Calculated properties

GAM run on Y2Fe4SiGe3 (#38) (remark: doubtful: it relaxed to a cell whose proportions differ from the given one's by over 8%) finished: unit-cell volume = 324.4 Å³, number of formula units Z = 2
r²SCAN run on La3Rh2Zn9 (#71) finished: unit cell volume = 527.2 Å³, number of formula units Z = 2
PET-MAD-S 1.6+D3(BJ) (machine-learned potential) run on RbH8InN4 (#85) finished: cell volume V (28 atoms) = 320.9 Å³
r²SCAN run on ScHf6N8 (#225) finished: cell volume (Z = 4) = 721.8 Å³, volume per atom = 12.03 Å³
r2SCAN+D4 run on trigonal Ge2Sb2Te5 finished: cell volume = 276.5 Å³, number of atoms in the cell = 9
LDA run on Cs2LiIrBr6 (#164) finished: unit cell volume = 278.8 Å³, number of formula units Z = 1
r²SCAN run on tetragonal LaC2 (I4/mmm) finished: unit cell volume (Z = 2) = 102.8 Å³
PBEsol run on Zr6RuO (#2) finished: unit cell volume = 148.2 Å³, number of atoms in the cell = 8
EAM (force field) run on TaAl3 (Fm-3m) finished: volume of the unit cell = 291.5 Å³, number of atoms in the cell = 16
PET-OMat-S (machine-learned potential) run on Fe4Co3Pd (#123) finished: volume of the unit cell (Z = 1) = 97.33 Å³
PBE run on hexagonal TiB2 finished: volume of the conventional unit cell = 25.71 Å³, number of formula units Z = 1, volume per atom = 8.569 Å³
r²SCAN run on Lu2ZrO5 (Cmcm) finished: cell volume (Z = 4) = 478.4 Å³
TM run on RbCuMgS2 (#67) finished: volume of the unit cell = 462.5 Å³, number of atoms in the cell = 20, volume per atom = 23.13 Å³
r²SCAN run on Cr3P (#223) finished: unit cell volume = 86.64 Å³, number of formula units Z = 2, volume per atom = 10.83 Å³
r2SCAN+rVV10 run on FrTl2IF2 (P21/m) finished: unit-cell volume (Z = 2) = 372.1 Å³
PBE+rVV10L run on Ge3Si5 (P3m1) finished: unit cell volume = 171.9 Å³, number of atoms in the cell = 8